Within M06-2X, KBiSSe [R3m] is found to have a calculated smallest direct gap of 4.751 eV.
KAtBr4 [I4/mcm] was studied in r2SCAN+rVV10, where its energy of formation equals -0.81 eV per atom.
Within r2SCAN+rVV10, a film of W(110) [Im-3m] on Pr2O2S(0001) [P-3m1] is found to have a shortest distance across of 2.03 Å and an interface dipole of 2.35 eV.
Within r2SCAN, ZrNi6In [P4/mmm] is found to have an electrons per atom (filled shells, Zr 4d) of 3.3, a band centre from the Fermi level (filled shells, Zr 4d) of -2.96 eV, an electrons per atom (filled shells, Ni 3d) of 8.9, a band centre from the Fermi level (filled shells, Ni 3d) of -1.74 eV, an electrons per atom (filled shells, In 5s) of 1.3 and a band centre from the Fermi level (filled shells, In 5s) of -6.66 eV.
La3Pt4Al4 [Immm] was studied in r2SCAN, where its states at the Fermi level equals 0.43 per eV per atom.
Within r2SCAN+U, MnGa(BO3)2 [P-1] is found to have a density of 4.54 g/cm³ and an energy above competing phases of 10 meV/atom.
Mg2Nb2O7 [C2/m] was studied in PBEsol, where its lowest optical phonon at the zone centre (negative if imaginary) equals 35.19 cm⁻¹, its mean electronic relative permittivity equals 3.766 and its long-wavelength refractive index (mean over directions) equals 1.941.
MgNiRuGa [Pmmm] was studied in r2SCAN, where its interband ε2 (0.5 eV) equals 35, its interband ε2 (0.75 eV) equals 28, its interband ε2 (1 eV) equals 23, its interband ε2 (1.25 eV) equals 20, its interband ε2 (1.5 eV) equals 21 and its interband ε2 (2 eV) equals 18.
Within r2SCAN, the (100) face of Sr9Cu2Zn4O14 [C2/m] is found to have a surface energy of 0.69 J/m².
SrPd2ZnGa [I-4m2] was studied in OFR2, where its density of states within about 0.4 eV of the Fermi level equals 0.439 states/eV per atom.
Within r2SCAN, Dy6Ni2Sn [Immm] is found to have an interband ε2 (0.5 eV) of 72, an interband ε2 (0.75 eV) of 50, an interband ε2 (1 eV) of 35, an interband ε2 (1.25 eV) of 26, an interband ε2 (1.5 eV) of 24 and an interband ε2 (2 eV) of 17.
The (20-1) face of Sn2Te5 [C2/m] (top layer Te, then Te and Sn) was studied in r2SCAN+rVV10, where its calculated gap at face equals 0.00 eV.
Within PBEsol, FeCoSi [Pnma] (remark: doubtful: the run may have ended in a false, metastable or unconverged electronic or spin state) is found to have a volume of 10.5 Å³ per atom.
A disordered solid solution of Sn0.857Nb0.143Se2 [P-3m1] was studied in r2SCAN+rVV10, where its energy of formation equals -0.50 eV per atom.
ScHfPtZn [F-43m] was studied in r2SCAN, where its mean Bader basin volume (Sc) equals 10.6 Å³, its mean Bader basin volume (Hf) equals 14.8 Å³, its mean Bader basin volume (Pt) equals 28.3 Å³ and its mean Bader basin volume (Zn) equals 18.4 Å³.
Within r2SCAN+rVV10, Ba2AgAlS4 [P2_1/c] is found to have a volume of 25.3 Å³ per atom.
Within r2SCAN, ThPtAl [P-62m] is found to have a quadrupole coupling size (Al) of 3.69 MHz and a highest NQR line (Al) of 1.08 MHz.
CaGa2S4 [Cccm] (at 300 K) was studied in r2SCAN, where its lattice thermal conductivity within one 100 nm grain (a) equals 4.0 W/(m K), its lattice thermal conductivity within one 100 nm grain (b) equals 1.5 W/(m K) and its lattice thermal conductivity within one 100 nm grain (c) equals 1.4 W/(m K).
Zn2Sn2Sb3P [C2] was studied in r2SCAN + spin-orbit coupling (remark: The undoped crystal's own electrons and holes change the coefficient by 10 μV/K or more up to 10¹⁹ per cm³ at 600 K and up to 10¹⁹ at 900 K, and the second set's often at heavier doping and lower temperature too. Those values, of which some even have their sign reversed, hang on the gap, and on giving electrons and holes the same relaxation time. r2SCAN usually makes a gap too narrow. HSE06 gives these bands a gap of 0.55 eV), where its undoped Seebeck coefficient (300 K) equals -120 μV/K, its undoped Seebeck coefficient (600 K) equals -98 μV/K and its undoped Seebeck coefficient (900 K) equals -83 μV/K.
Within r2SCAN + spin-orbit coupling, CdPdCl4 [P2_1/c] is found to have a valence spin splitting of 0.00 meV, a valence spin splitting coefficient α of 0.00 eV Å, a conduction spin splitting of 0.00 meV and a conduction spin splitting coefficient α of 0.00 eV Å.
MgZrTi2 [P4mm] was studied in r2SCAN, where its field gradient Vzz (Mg) equals -1.45 ×10²¹ V/m², its field gradient's asymmetry (Mg) equals 0.00, its quadrupole coupling size (Mg) equals 6.96 MHz, its highest NQR line (Mg) equals 2.09 MHz, its field gradient Vzz (Zr) equals -6.69 ×10²¹ V/m² and its field gradient's asymmetry (Zr) equals 0.00.
CsCd3Br7 [C2/m] was studied in r2SCAN+rVV10, where its distance to the next valence band equals 0.02 eV.
Within r2SCAN, Sr2TbRuO6 [P21/c] is found to have a density of 6.40 g/cm³ and an energy above competing phases of -20 meV/atom.
BaB8 [P4/mmm] was studied in r2SCAN, where its density equals 3.67 g/cm³, its cohesive energy equals 6.01 eV/atom and its states at Fermi level equals 0.105 per eV per atom.